Simulation summary

compound & symmetry & system & functional & remark & ΔH_f (E_F = E_VBM + E_g/2) [eV] \\
\hline
Y2Te3 & R-3m & O on Te's site, site 6c at 0 0 0.22, in the growth that favours it most & r2SCAN+rVV10 with HSE06 band edges & - & 0.90 \\
Sr2ZnP2 & Ibam & oxygen-for-phosphorus substitution (OP), in the growth limit that most favours this defect & r2SCAN+rVV10 with HSE06 band edges & - & 1.85 \\
Cs2ZrF6 & P-3m1 & fluorine vacancy (VF), in the growth limit that most favours this defect & r2SCAN with HSE06 band edges & - & -1.35 \\
Sr3BN3 & P4/mmm & N vacancy, site 1c at 0.5 0.5 0, in the growth that favours it most & r2SCAN with HSE06 band edges & further charges may be stable & 0.07 \\
Be4Te3Se & P-4m2 & interstitial H, in the growth that favours it most & r2SCAN with HSE06 band edges & - & 1.90 \\
Ga8As7P & F-43m & O on As's site, site 4a at 0 0 0, in the growth that favours it most & r2SCAN with HSE06 band edges & further charges may be stable & 2.37 \\
CuP10 & P-1 & N on P's site, site 2i at 0.25 0.91 0.55, in the growth that favours it most & r2SCAN+rVV10 with HSE06 band edges & - & 1.28 \\
Mg5CdO6 & C2/m & cadmium vacancy (VCd), in the growth limit that most favours this defect & r2SCAN with HSE06 band edges & further charges may be stable & 0.51 \\
HgCd2O3 & R-3m & Hg on Cd's site, in equilibrium with the phases into which the crystal would decompose & r2SCAN with HSE06 band edges & - & 0.56 \\
barium tetragermanate-type BaSi4O9 & P321 & potassium-for-barium substitution (KBa), in the growth limit that most favours this defect & r2SCAN with HSE06 band edges & further charges may be stable & -0.30 \\
Bi2ZnZrO6 & R3 & zinc vacancy (VZn), in the growth limit that most favours this defect & r2SCAN with HSE06 band edges & - & 0.83 \\
wurtz-stannite Ag2CdGeS4 & - & antisite silver on the cadmium sublattice (AgCd), in the growth limit that most favours this defect & r2SCAN with HSE06 band edges & - & -0.04 \\
Mg6SnO8 & Fm-3m & fluorine-for-oxygen substitution (FO), lattice site 24e (0.24, 0, 0), growth environment where the defect forms most readily & r2SCAN with HSE06 band edges & further charges may be stable; The perfect crystal gains by a distortion that a defect or a carrier set off in another calculation, so it is probably unstable at 0 K, and these numbers are for the undistorted form & 0.56 \\
MgCd4S5 & I-4 & fluorine-for-sulfur substitution (FS), 8g site at (0.1, 0.81, 0.76), under growth conditions most favorable to the defect & r2SCAN+rVV10 with HSE06 band edges & further charges may be stable & 1.31 \\
Sr2In2O5 & C2/m & hydrogen in an interstitial position (H_i), in the growth limit that most favours this defect & r2SCAN with HSE06 band edges & - & -0.03 \\
KNaNdTaO5 & P4/nmm & Ti on Ta's site, in the growth that favours it most & r2SCAN with HSE06 band edges & - & -0.33 \\
Wadsley–Roth Nb9VO25 & - & oxygen vacancy (Vac_O), 8g site at (0.18, 0.78, 0.01), under growth conditions most favorable to the defect & r2SCAN with HSE06 band edges & further charges may be stable; By its imaginary polar vibration the perfect crystal would distort at 0 K, and these numbers are for the undistorted form & -1.15 \\
SiC & P3m1 & carbon interstitial (C_i), in the growth limit that most favours this defect & r2SCAN with HSE06 band edges & - & 6.15 \\
HgCdS2 & Pmn21 & mercury vacancy (VHg), in the growth limit that most favours this defect & r2SCAN+rVV10 with HSE06 band edges & further charges may be stable & 1.81 \\
Sr2InTaO6 & C2/m & hydrogen in an interstitial position (H_i), in the growth limit that most favours this defect & r2SCAN with HSE06 band edges & further charges may be stable & 1.01 \\
Ba3Nb2O2(PO4)4 & P-1 & hydrogen in an interstitial position (H_i), in the growth limit that most favours this defect & r2SCAN with HSE06 band edges & - & 0.06 \\
Ba2CaTe3 & P-3m1 & La on Ba's site, in the growth that favours it most & r2SCAN+rVV10 with HSE06 band edges & - & -0.75 \\
BaTe3 & P-421m & O on Te's site, site 4e at 0.2 0.7 0.5, in the growth that favours it most & r2SCAN+rVV10 with HSE06 band edges & further charges may be stable & 1.45 \\
CaTe2O5 & P21/c & antisite calcium on the tellurium sublattice (CaTe), lattice site 4e (0.35, 0.14, 0.49), growth environment where the defect forms most readily & r2SCAN with HSE06 band edges & further charges may be stable & 1.86 \\